At the r2SCAN+rVV10 level, Tl$_{6}$MnTaS$_{8}$ (P$\bar{4}$3m) shows a spontaneous magnetization of 0.054 T.